* Co1 Mn7 (Im3̄m): r2SCAN meta-GGA site magnetic moment (max.) 3.70 μB, magnetization 0.60 T, absolute spin polarisation at the Fermi level 19 %, FM stabilisation energy against the most favourable competing order -199 meV per magnetic atom
* Au2 Si2 Yb1 (001) (I4/mmm), top layer a half layer of Au, then Si: r2SCAN meta-GGA shift of the outer Au atoms toward the vacuum, relative to the slab midplane -0.52 angstrom
* Lu1 O4 Sb1 (P2/c): HSE06 hybrid DFT lowest Γ-point phonon frequency excluding acoustic modes (imaginary reported as negative) 101.2 1/cm
* Hf4 In1 Sn1 (P4/mcc): HSE06 hybrid DFT computed band gap 0.00 eV
* film of cubic ZnS (111)A on trigonal Ho₂O₂Se (0001): r2SCAN+rVV10 work of separation 1.28 J/m2, minimum distance across the interface d_min 2.05 angstrom, interface dipole (ID) 0.517 eV
* B2 Fe6 Ga1 (Immm): r2SCAN meta-GGA density ρ 7.58 g cm⁻³
* La1 Ni2 Zn3 (P6/mmm): r2SCAN meta-GGA modulus of rigidity 41 GPa, E-modulus 108 GPa
* CuMgCl4 (P21/c): r2SCAN+rVV10 hull distance 25 meV per atom, E_coh per atom 3.36 eV/atom, density ρ 3.00 g cm⁻³
* Ag2 Cu1 Pt3 (P3̄m1), uniaxially strained by +2% along [112̄0], zero transverse strain: HSE06 hybrid DFT computed band gap 0.00 eV
* PdAgSb6 (C2/m): r2SCAN+rVV10 Vzz at the Pd nucleus 0.63 ×10²¹ V/m², Pd-site field-gradient asymmetry parameter 0.69, Pd quadrupolar coupling magnitude 10.0 MHz, highest ν_NQR(Pd) 2.78 MHz, Vzz at the Ag nucleus 2.56 ×10²¹ V/m², Ag-site field-gradient asymmetry parameter 0.22
* Co1 Sn1 (Pnma): r2SCAN meta-GGA 11 component of the elastic stiffness tensor in Voigt notation 166 GPa, 12 component of the elastic stiffness tensor in Voigt notation 93.2 GPa, 13 component of the elastic stiffness tensor in Voigt notation 110 GPa, 22 component of the elastic stiffness tensor in Voigt notation 133 GPa, 23 component of the elastic stiffness tensor in Voigt notation 60.3 GPa, 33 component of the elastic stiffness tensor in Voigt notation 123 GPa
* Be1 Hg1 S2 (Pna2₁): r2SCAN meta-GGA maximum thickness-shear-mode (TSM) coupling coefficient k² 1.7 %, largest thin-film piezoelectric coefficient e31,f 0.39 C m⁻², highest piezoelectric harvester figure of merit 1.3 GPa